First-principles data

[PET-OMat-S (machine-learned potential)] HfAuAl in P-62m: min. optical phonon freq. at Γ (imag. as negative) = 73.95 cm-1
[r2SCAN] Pt3Au5 in P4/mmm, #123: min. optical phonon freq. at Γ (imag. as negative) = 28.15 cm-1